Cu4Zn2SnGeSeS3Te4 [Cm, #8] was studied in r2SCAN meta-GGA, where its unit cell volume equals 761.2 Å³ and its number of formula units Z equals 2.
BaMgO2 [P4/mmm, #123] was studied in r2SCAN+D4, where its unit cell volume (4 atoms) equals 66.23 Å³.
WAl [P4/mmm, #123] was studied in GGA-PBE, where its conventional cell volume equals 31.06 Å³, its number of atoms in the cell equals 2 and its volume per atom equals 15.53 Å³.
Within r2SCAN meta-GGA, SrLa2Cu2O6 [I4/mmm, #139] is found to have a volume of the conventional unit cell of 293.5 Å³, a number of formula units Z of 2 and a volume per atom of 13.34 Å³.